{"formula": "NaBO2", "sg": "I-42d", "xc": "hybrid DFT (HSE06)", "average electron effective mass [m0]": 0.54}
{"formula": "AgCdGaF6", "sg": "P-31c", "xc": "DFT (r2SCAN)", "energy above hull (E_hull) [meV atom⁻¹]": 39, "cohesive energy of the solid [eV per atom]": 3.70, "ρ [g/cm3]": 5.18}
{"formula": "hexagonal epsilon-NbN", "xc": "DFT (r2SCAN)", "ε2^inter(3 eV)": 16, "ε2^inter(5 eV)": 9.2}
{"formula": "ordered Sr0.5Ca0.5Si2", "sg": "P-3m1", "xc": "DFT (r2SCAN)", "colour parameter L*": 72, "CIE 1976 a* coordinate": -3, "CIELAB b*": 5, "CIELAB chroma": 6}
{"formula": "CoGaSn", "sg": "F-43m", "case": "(110) surface, no spin", "xc": "DFT (r2SCAN)", "specific surface energy [J m⁻²]": 1.18}
{"formula": "InGaS2", "sg": "P3m1", "xc": "rVV10", "remark": "without LO-TO splitting", "highest phonon wavenumber at q = 0 (without LO–TO splitting) [cm^-1]": 309}
{"formula": "NaBiCuBr5", "sg": "C2/c", "xc": "r²SCAN+rVV10", "magnitude of e²qQ/h at the Bi site [MHz]": 160, "highest NQR transition frequency for Bi [MHz]": 26.4, "Vzz(Cu) [×10²¹ V/m²]": 0.90, "Cu quadrupolar asymmetry parameter ηQ": 0.10, "magnitude of e²qQ/h at the Cu site [MHz]": 4.80, "highest NQR transition frequency for Cu [MHz]": 2.40}
{"formula": "Sr3Pd20Ge6", "sg": "Fm-3m", "xc": "DFT (r2SCAN)", "ΔEf [eV per atom]": -0.57}